According to r2SCAN, Ge1 La1 Zn2 in P4/mmm has an interband contribution to ε_2 at 3 eV of 8.6 and an interband contribution to ε_2 at 5 eV of 6.2. According to r2SCAN, Ti3CuAl3Ge2 in P-62m has an interband contribution to ε_2 at 0.5 eV of 77, an interband contribution to ε_2 at 0.75 eV of 49, an interband contribution to ε_2 at 1 eV of 32, an interband contribution to ε_2 at 1.25 eV of 27, an interband contribution to ε_2 at 1.5 eV of 25 and an interband contribution to ε_2 at 2 eV of 19.